monoclinic cadmium zinc oxide CdZnO₂ [Cm]
functional: GGA-PBEsol
unit cell volume (8 atoms): 111.5 Å³

tetragonal intermetallic AgCuAl₂ [P4/mmm]
functional: MACE-MPA-0 (machine-learned potential)
unit cell volume: 60.16 Å³
number of formula units Z: 1

orthorhombic intermetallic TiTaCu₆ [Pmm2]
functional: EAM (force field)
remark: doubtful: it relaxed to a cell whose proportions differ from the given one's by over 8%
unit cell volume (8 atoms): 103.1 Å³
volume per atom: 12.88 Å³

tetragonal SmOBr (samarium oxybromide) [P4/nmm]
functional: r²SCAN
unit cell volume: 130.6 Å³
number of atoms in the cell: 6

cubic NpSb (neptunium antimonide) [Fm3̄m]
functional: r²SCAN
unit cell volume: 249.3 Å³
number of atoms in the cell: 8

tetragonal K₂PtCl₄ (potassium tetrachloroplatinate(II)) [P4/mmm]
functional: GGA-PBEsol
unit cell volume (7 atoms): 198.9 Å³

orthorhombic cesium copper sulfide CsCuS [Cmcm]
functional: r2SCAN+rVV10
unit cell volume: 367.1 Å³
number of atoms in the cell: 12

body-centered cubic niobium
functional: r²SCAN
unit cell volume (2 atoms): 36.00 Å³